Calculated properties

Calculations on ditin trioxide (Sn$_{2}$O$_{3}$) (R$\bar{3}$) with HSE yield a volume of the conventional unit cell (hexagonal axes) of 565.5 Å³, a number of atoms in the cell of 30 and a volume per atom of 18.85 Å³. With r²SCAN, we obtain for Al1 Li4 O2 (R$\bar{3}$m) a volume of the conventional unit cell (hexagonal axes, 21 atoms) of 263.1 Å³. With SCAN, we obtain for Hg2Cd2S3Se (Pmm2) a cell volume (8 atoms) of 210.2 Å³. Calculations on Ca1 Pt2 Sc1 Ti1 (I$\bar{4}$m2) with r2SCAN+SOC yield a cell volume (10 atoms) of 211.1 Å³ and a volume per atom of 21.11 Å³. Calculations on Ba2 Cu4 La1 O8 (Cmmm) with r²SCAN yield a unit cell volume of 418.2 Å³, a number of atoms in the cell of 30 and a volume per atom of 13.94 Å³. Calculations on Rb4SrSe2F2 (P4/mmm) with PBE+D3(BJ) yield a conventional cell volume of 370.4 Å³ and a number of formula units Z of 1. With LDA, we obtain for C1 S1 Sc2 (P6$_{3}$/mmc) a unit cell volume of 116.3 Å³ and a number of atoms in the cell of 8. With GGA-PBEsol, we obtain for Al2 Ga1 P3 (P3m1) a cell volume V of 122.1 Å³, a number of atoms in the cell of 6 and a volume per atom of 20.35 Å³. With GGA-PBEsol, we obtain for As1 Ba2 Ga2 P1 Rh4 (Amm2) a unit cell volume of 402.8 Å³ and a number of formula units Z of 2. Calculations on tellurium(IV) oxide (TeO$_{2}$) (P2$_{1}$2$_{1}$2$_{1}$) with r2SCAN+rVV10 yield a volume of the conventional unit cell of 181.7 Å³, a number of atoms in the cell of 12 and a volume per atom of 15.14 Å³. With r²SCAN, we obtain for Cu5 Mn4 Ni1 (P3m1) (remark: not the ground state; doubtful) a unit cell volume of 128.0 Å³ and a number of formula units Z of 1. With PET-OMat-S (machine-learned potential), we obtain for Ag2 S3 Si1 (Cmc2$_{1}$) a unit-cell volume of 523.7 Å³ and a number of formula units Z of 4.